Q: What does r2SCAN give for Na<sub>2</sub>TiN<sub>2</sub> (#129)?
A: The conventional cell volume is 122.2 Å³, the number of atoms in the cell is 10 and the volume per atom is 12.22 Å³.

Q: What does PBEsol give for HfTiN<sub>2</sub> (#194)?
A: The conventional cell volume is 82.72 Å³ and the number of formula units Z is 2.

Task: estimate the SevenNet-l3i5 (machine-learned potential) result for Zr<sub>5</sub>C<sub>4</sub>O (#166).
Answer: conventional cell volume (hexagonal axes, 30 atoms) 394.0 Å³

Q: What does PET-OMat-S (machine-learned potential) give for HfZrC<sub>2</sub> (#59)?
A: The conventional cell volume is 102.3 Å³, the number of atoms in the cell is 8 and the volume per atom is 12.79 Å³.